- HNiO2 in C2/m, No. 12: PET-OMat-S (machine-learned potential) (remark: doubtful: this method may have relaxed the cell to another structure than the given one) unit cell volume 134.8 Å³, number of formula units Z 4
- Hf2PbSiO8 in Cmm2, No. 35: HSE06 volume of the unit cell 274.3 Å³, number of atoms in the cell 24, volume per atom 11.43 Å³
- barium bismuth cobalt oxide (Ba2BiCoO5) in I4/mmm, No. 139: r2SCAN+U volume of the conventional unit cell (Z = 4) 570.2 Å³
- Cu-Ir-In compound CuIrIn4 in P4/mmm, No. 123: HSE06 volume of the conventional unit cell (Z = 1) 127.7 Å³
- BaGeSiF in P4/nmm, No. 129: r2SCAN+rVV10 unit cell volume 171.2 Å³, number of atoms in the cell 8
- Ta-Nb-W compound TaNb2W5 in Fmmm, No. 69: r²SCAN unit cell volume 530.6 Å³, number of formula units Z 4
- chromium carbide (Cr23C6) in Fm-3m, No. 225: HSE06 unit cell volume 1397 Å³, number of formula units Z 4
- tantalum molybdenum carbide (TaMo2C2) in C2/m, No. 12: r2SCAN+rVV10 volume of the unit cell 118.8 Å³, number of formula units Z 2, volume per atom 11.88 Å³
- bismuth vanadium oxide (Bi2VO5) in I4mm, No. 107: r2SCAN+U volume of the conventional unit cell (Z = 2) 226.2 Å³, volume per atom 14.14 Å³
- lanthanum scandium yttrium oxide (LaScY2O6) in P3m1, No. 156: SevenNet-l3i5 (machine-learned potential) unit cell volume (Z = 1) 139.0 Å³
- Al-Pt compound AlPt in P4/mmm, No. 123: r²SCAN unit-cell volume 28.83 Å³, number of formula units Z 1, volume per atom 14.42 Å³
- HfZrB4 in Immm: r²SCAN unit-cell volume 121.0 Å³, number of formula units Z 2, volume per atom 10.08 Å³
- Au-Cu compound Au2Cu3 in R-3m, No. 166: LAK unit cell volume (hexagonal axes) 241.6 Å³, number of atoms in the cell 15, volume per atom 16.11 Å³
- In2ZnF4 in I4/mmm: PBEsol cell volume 228.3 Å³, number of formula units Z 2
- hafnium tantalum carbide (HfTaC2) in R-3m, No. 166: r²SCAN conventional cell volume (hexagonal axes, 12 atoms) 140.6 Å³, volume per atom 11.72 Å³
- Pd4ZnCuAl2 in Cmmm: AM05 unit cell volume (Z = 2) 217.1 Å³
- hafnium cobalt tin antimonide (Hf8Co4SnSb3) in Cm, No. 8: PET-OMat-S (machine-learned potential) unit cell volume (Z = 2) 625.1 Å³, volume per atom 19.53 Å³
- PbHfH6 in C2/m: RPBE conventional cell volume 150.2 Å³, number of formula units Z 2
- molybdenum tin sulfide (MoSnS4) in Cmmm, No. 65: PBEsol unit-cell volume (Z = 2) 249.5 Å³
- scandium indium nitride (Sc3InN4) in R-3m, No. 166: PET-OMat-S (machine-learned potential) unit cell volume (hexagonal axes) 285.6 Å³, number of atoms in the cell 24
- bismuth selenochloride in P3m1, No. 156: r2SCAN+D3(BJ) unit-cell volume (Z = 1) 89.45 Å³
- Cs2PtAs2 in Cmcm: r²SCAN conventional cell volume (20 atoms) 689.2 Å³
- Na2ScPuO6 in R-3: r2SCAN+U volume of the conventional unit cell (hexagonal axes) 380.4 Å³, number of atoms in the cell 30
- CaSrRu2O6 in Fm-3m: LAK unit cell volume 498.3 Å³, number of formula units Z 4
- magnesium cyanamide in R-3m, No. 166: HSE06 conventional cell volume (hexagonal axes, 12 atoms) 130.9 Å³, volume per atom 10.91 Å³
- Ca3Cu7MgZn in R3m: N12 volume of the unit cell (hexagonal axes) 611.1 Å³, number of atoms in the cell 36
- rubidium thallium sulfide (RbTlS) in P3m1, No. 156: MACE-MPA-0+D3(BJ) (machine-learned potential) volume of the unit cell (3 atoms) 100.4 Å³, volume per atom 33.47 Å³
- zinc metavanadate in I4/mmm, No. 139: r2SCAN+U volume of the conventional unit cell (36 atoms) 974.9 Å³
- strontium cadmium phosphide (Sr3Cd2P4) in C2/m, No. 12: r²SCAN unit-cell volume 447.6 Å³, number of formula units Z 2
- Co-Sn compound CoSn8 in P-62m, No. 189: r²SCAN conventional cell volume 227.1 Å³, number of formula units Z 1
- Na3H6TaO7 in R3, No. 146: PET-MAD-S 1.6+D3(BJ) (machine-learned potential) volume of the conventional unit cell (hexagonal axes) 486.7 Å³, number of atoms in the cell 51, volume per atom 9.543 Å³
- HfMoN2 in P-6m2: PET-OMat-S (machine-learned potential) volume of the conventional unit cell 43.73 Å³, number of atoms in the cell 4